First-principles data

[HSE06 + SOC] junction between In₀.₃₁₂₅Ga₀.₆₈₇₅As₀.₆₈₇₅P₀.₃₁₂₅ and In₀.₄₃₇₅Al₀.₃₁₂₅Ga₀.₂₅P, (001) orientation, at the in-plane lattice constant of GaAs: CBO (In₀.₄₃₇₅Al₀.₃₁₂₅Ga₀.₂₅P − In₀.₃₁₂₅Ga₀.₆₈₇₅As₀.₆₈₇₅P₀.₃₁₂₅) = 0.290 eV, VBO (In₀.₃₁₂₅Ga₀.₆₈₇₅As₀.₆₈₇₅P₀.₃₁₂₅ − In₀.₄₃₇₅Al₀.₃₁₂₅Ga₀.₂₅P) = 0.613 eV, calculated energy gap of In₀.₃₁₂₅Ga₀.₆₈₇₅As₀.₆₈₇₅P₀.₃₁₂₅ = 1.24 eV, calculated energy gap of In₀.₄₃₇₅Al₀.₃₁₂₅Ga₀.₂₅P = 2.15 eV
[r²SCAN with the coupling to phonons] Ba4O3 in R-3m: linear specific heat coefficient γel (r2SCAN, incl. any SOC correction) = 9.49 mJ/(mol K²)
[r²SCAN with HSE06 band edges] ferroelectric LiNbO3 in R3c, O vacancy, in the growth that favours it most (remark: further charges may be stable): defect formation energy at the valence band maximum (q = +2) = -5.62 eV, defect formation energy at the valence band maximum (q = +1) = -1.58 eV
[HSE06 + SOC] Sb2O3 in Pccn, holes: S at carrier concentration 1e+18 cm⁻³ and T = 900 K = 675 μV K⁻¹, S at carrier concentration 1e+19 cm⁻³ and T = 900 K = 477 μV K⁻¹, S at carrier concentration 1e+20 cm⁻³ and T = 900 K = 285 μV K⁻¹, S at carrier concentration 1e+21 cm⁻³ and T = 900 K = 129 μV K⁻¹
[r²SCAN+rVV10] BaSe₄SiSn in P2₁/m: energy above the ground-state hull = 28 meV atom⁻¹, cohesive energy Ec = 4.12 eV/atom, crystallographic density Dx = 4.98 g/cc, formation enthalpy with spin-orbit coupling = -1.070 eV/atom
[r²SCAN] BeCaN₄Zr₂ in Cmcm: energy above the ground-state hull = 0.0 meV atom⁻¹, cohesive energy Ec = 6.26 eV/atom, crystallographic density Dx = 5.06 g/cc
[r²SCAN] Ba2Pt6GeB in R-3m: electric field gradient Vzz at Ba = -3.92 ×10²¹ V/m², quadrupole asymmetry parameter for barium = 0.00, Ba quadrupolar coupling magnitude = 22.4 MHz, highest zero-field quadrupole resonance frequency of the Ba nuclei = 11.2 MHz, electric field gradient Vzz at Ge = -10.3 ×10²¹ V/m², quadrupole asymmetry parameter for germanium = 0.00
[r²SCAN with HSE06's shift] amorphous arsenic-tellurium-selenium (30 at.% As, 9 at.% Te and 61 at.% Se) (remark: a learned potential made the glass): refractive index at a wavelength of 1550 nm = 3.036
[r²SCAN] GeHfV in I4/mmm: shear modulus = 88 GPa, E = 219 GPa
[r²SCAN+U+rVV10 shifted to the HSE06 gap] Cl₂IKMn in P2₁/m: absorption threshold for vertical transitions at α = 1 μm⁻¹ = 5.11 eV, calculated blueshift of the absorption onset from the bandgap = 0.05 eV, absorption threshold for vertical transitions at α = 10 μm⁻¹ = 5.39 eV, 589 nm absorption coefficient due to k-conserving transitions = 0.00 per μm, ideal solar conversion efficiency of a 0.5 micron thick PV cell without phonon-assisted absorption = 0.0 %
[r²SCAN+rVV10 with HSE06 band edges] yttrium platinum antimonide (110) with a cubic gallium nitride (110) overlayer: VBO (GaN − YPtSb) = -2.60 eV, CBO (GaN − YPtSb) = -0.24 eV
[r²SCAN] monoclinic NiP2 in C2/c, +1.5% biaxial strain in the (010) plane: calculated band gap = 0.53 eV [measured: unstrained NiP2 (monoclinic, C2/c): band gap = 0.5 eV (polycrystal, thermal gap extrapolated to 0 K, resistivity vs temperature)]
[MS-PBEl] Nb2Co2SiGe in P-4m2, -2.4% uniaxial strain along [001]: hole eff. mass (directional harmonic avg.) = 0.597 m0, total energy per atom referenced to zero strain = 8.633 meV atom⁻¹, axial stress under uniaxial loading (tensile positive) = -7.341 GPa
[r²SCAN] Ba₅InZn₅ in P6̄m2, (0001)-oriented surface (remark: on the Ba side of (0001), N next to Ba, H to Ba and In): dissociation barrier of adsorbed NH₃ (r2SCAN) = 0.74 eV, r2SCAN activation energy for NH₃ dissociation from the gas phase = 0.16 eV, r2SCAN dissociative adsorption energy of NH₃ (adjacent fragments) = -1.23 eV, ETS for NH₃ dissociation in r2SCAN = 0.161 eV
[AM05] AuMgY₂ in P4/mmm, (110)-oriented surface, 12.9 Å film: electron work function = 2.80 eV
[r²SCAN+rVV10] PdRhSe₄ in P2/m: incompressibility = 68 GPa